monoclinic O2Sc5 (C2/c) / r²SCAN+rVV10 / unit cell volume: 464.2 Å³ / number of formula units Z: 4 / volume per atom: 16.58 Å³